DFT results

## MnPO<sub>5</sub>H in P-1, No. 2
r2SCAN+U results
V<sub>zz</sub> at the H nucleus: 3.38 ×10²¹ V/m²
η<sub>Q</sub>(H): 0.15
unsigned quadrupole coupling constant (QCC) of H: 0.233 MHz
position of the highest-frequency peak in the hydrogen NQR spectrum: 0.183 MHz
V<sub>zz</sub> at the P nucleus: 1.55 ×10²¹ V/m²
η<sub>Q</sub>(P): 0.25

## TaCuBa<sub>2</sub>S<sub>5</sub> in Cmc2<sub>1</sub>, No. 36
DFT (r2SCAN) results
V<sub>zz</sub> at the Cu nucleus: -4.15 ×10²¹ V/m²
η<sub>Q</sub>(Cu): 0.61
unsigned quadrupole coupling constant (QCC) of Cu: 22.1 MHz
position of the highest-frequency peak in the copper NQR spectrum: 11.7 MHz
V<sub>zz</sub> at the Ta nucleus: -37.9 ×10²¹ V/m²
η<sub>Q</sub>(Ta): 0.13